When Sc on Ga's site next to interstitial Ga in wurtzite GaN [P63mc] is calculated with HSE06 (remark: the host may rearrange around Sc_Ga–Ga_i(-1)), the net spin moment (charge -1) is 0 μB.